{"compound": "monoclinic CsGe8H", "space_group": "#11", "system": "wavelength: 193", "method": "HSE06 with independent particles", "absorption coefficient at 193 nm on HSE06's bands [per μm]": 156.61, "electronic permittivity by independent particles on HSE06's bands": 11.92}